Ca2CoZnC in P4/mmm, tetragonal
functional: DFT (r2SCAN)
Drude plasma frequency: 3.15 eV
rms electron group velocity at EF: 4.00 ×10⁵ m/s
ρ0 × λ: 21.1 ×10⁻¹⁶ Ω m²
minimum plasma frequency: 2.51 eV
largest principal value of ωp: 4.15 eV
ρλ along the most favorable axis: 12.9 ×10⁻¹⁶ Ω m²

Ba2PdZn7 in P-4m2, tetragonal
functional: DFT (r2SCAN)
Drude plasma frequency: 4.17 eV
rms electron group velocity at EF: 4.83 ×10⁵ m/s
ρ0 × λ: 15.1 ×10⁻¹⁶ Ω m²
minimum plasma frequency: 3.41 eV
largest principal value of ωp: 4.51 eV
ρλ along the most favorable axis: 12.9 ×10⁻¹⁶ Ω m²

Pd6AlSn2 in P-62m, hexagonal
functional: DFT (r2SCAN)
Drude plasma frequency: 5.39 eV
rms electron group velocity at EF: 7.50 ×10⁵ m/s
ρ0 × λ: 13.3 ×10⁻¹⁶ Ω m²
minimum plasma frequency: 5.30 eV
largest principal value of ωp: 5.55 eV
ρλ along the most favorable axis: 11.6 ×10⁻¹⁶ Ω m²

Ba4Sr2Ca3 in C2/m
functional: DFT (r2SCAN)
Drude plasma frequency: 1.20 eV
rms electron group velocity at EF: 2.27 ×10⁵ m/s
ρ0 × λ: 85.6 ×10⁻¹⁶ Ω m²
minimum plasma frequency: 0.99 eV
largest principal value of ωp: 1.45 eV
ρλ along the most favorable axis: 60.8 ×10⁻¹⁶ Ω m²

Ta5VMo6 in Immm
functional: DFT (r2SCAN)
Drude plasma frequency: 7.41 eV
rms electron group velocity at EF: 7.76 ×10⁵ m/s
ρ0 × λ: 7.36 ×10⁻¹⁶ Ω m²
minimum plasma frequency: 6.86 eV
largest principal value of ωp: 7.82 eV
ρλ along the most favorable axis: 6.65 ×10⁻¹⁶ Ω m²

Fe2GaSi in Pm-3m, cubic
functional: DFT (r2SCAN)
Drude plasma frequency: 4.79 eV
rms electron group velocity at EF: 3.71 ×10⁵ m/s
ρ0 × λ: 9.40 ×10⁻¹⁶ Ω m²
degree of transport spin polarisation: 5 %

Mg4NiIn in Immm, orthorhombic
functional: DFT (r2SCAN)
Drude plasma frequency: 4.46 eV
rms electron group velocity at EF: 7.22 ×10⁵ m/s
ρ0 × λ: 19.4 ×10⁻¹⁶ Ω m²
minimum plasma frequency: 3.97 eV
largest principal value of ωp: 4.82 eV
ρλ along the most favorable axis: 16.5 ×10⁻¹⁶ Ω m²

Pd21Sn2P6 in Fm-3m, cubic
functional: DFT (r2SCAN)
Drude plasma frequency: 1.50 eV
rms electron group velocity at EF: 2.59 ×10⁵ m/s
ρ0 × λ: 64.3 ×10⁻¹⁶ Ω m²